When monoclinic Zr8C4N3 (C2/m) is calculated with r²SCAN, with independent particles, the extinction coefficient k of the film at 365 nm is 1.61 and the refractive index n of the film at 365 nm is 2.46.

When cubic Rh6In2Si (Fm-3m) is calculated with r²SCAN, with independent particles, the extinction coefficient k of the film at 365 nm is 2.49 and the refractive index n of the film at 365 nm is 1.90.